When single-layer MoSSe (Se side down) on a Ti2CCl2 electrode is calculated with r2SCAN+rVV10 with HSE06 band edges (remark: this method failed a lab check: a barrier's change between two contacts, against spectra), the electron barrier is 1.111 eV and the hole barrier is 0.836 eV.
When Na3AgPu2S6 [C2/m, no. 12] is calculated with r2SCAN shifted to the HSE06 gap, the calculated onset above band gap is 0.24 eV, the onset of direct absorption at 10 per μm is 1.45 eV, the direct absorption at 589 nm is 18 per μm and the efficiency of an ideal solar cell 0.5 μm thick by direct absorption is 26.1 %.
When tetraarsenic trisulfide [P2_13, no. 198] is calculated with HSE06, the calculated least direct gap is 2.96 eV and the calculated band gap with spin-orbit coupling is 2.85 eV.
We ran r2SCAN on ScMnZn4 [F-43m] and found that its states at the Fermi level is 0.43 per eV per atom.
When RbF·H2O(101) [Pnma, no. 62] (F-terminated, with RbH2 beneath) is calculated with r2SCAN, the surface energy is 0.3 J/m2.
We ran r2SCAN with HSE06 band edges on the Nb self-interstitial (Nb_i) in M-fergusonite lutetium niobate and found that its unpaired electrons (charge +5) is 0.00, its unpaired electrons (charge +4) is 1, its unpaired electrons (charge +3) is 0.00, its unpaired electrons (charge +2) is 1, its unpaired electrons (charge +1) is 0.00 and its unpaired electrons (charge 0) is 1.
When Ca2Hg [Pnma, no. 62] is calculated with r2SCAN, the calculated band gap is 0.0 eV.
We ran r2SCAN shifted to the HSE06 gap on AgIrS2 [P2/c, no. 13] and found that its refractive index at long wavelengths is 3.22, its electronic permittivity is 10.4, its refractive index at 589 nm is 3.97, its birefringence at long wavelengths is 0.123, its birefringence at 589 nm is 0.333 and its onset of direct absorption at 1 per μm is 1.79 eV.
We ran HSE06 on Sr(SCN)2 [C2/c] and found that its calculated least direct gap is 5.08 eV and its calculated band gap with spin-orbit coupling is 5.01 eV.
We ran HSE06 on a C dopant on a Si site (CSi) in amorphous Si2N2O (mean of the individual site values) (remark: this method failed its lab check in oxides; a learned potential made the glass; the carrier often lies away from the defect) and found that its transition level above valence band (+1/0) is 0.65 eV and its transition level below conduction band (+1/0) is 4.03 eV.
When YOF(0001) (rhombohedral oxyfluoride structure) covered by Ta(110) is calculated with r2SCAN+rVV10, the spacing is 2.32 Å.
When Eu2BiO [I4/mcm, no. 140] is calculated with r2SCAN+rVV10, the density is 8.40 g/cm³, the energy above competing phases is 5 meV/atom, the cohesive energy is 4.63 eV/atom and the states at Fermi level is 0.55 per eV per atom.
We ran r2SCAN+rVV10 with HSE06 band edges on I-42m Cu2HgGeS4(110) on R-3m RbLaSe2(10-14) and found that its valence offset (film less substrate) is 0.284 eV and its conduction offset (film less substrate) is -1.50 eV.
When ZnNiPt2O6 [Cmmm, no. 65] (at 600 kelvin) is calculated with r2SCAN+U, the cubic forces at classical thermal displacements percent of harmonic is 17, the four phonon percent of heat carrying phonons scattering is 21 and the tunnelling percent of conductivity is 3.
When H2AsPZrO6 [P3] is calculated with r2SCAN (remark: doubtful: it includes the strain energy of another functional's geometry), the energy of formation is -2.0 eV/atom.
We ran r2SCAN on RbKPbO3 [C2/c, no. 15] and found that its electron density of states mass is 0.52 m_e, its effective density of conduction states at 300 K is 9.3e+18 per cm³, its distance to the next conduction band is 2.00 eV, its hole mass is 4.9 m_e, its hole density of states mass is 7.5 m_e and its effective density of valence states at 300 K is 5.2e+20 per cm³.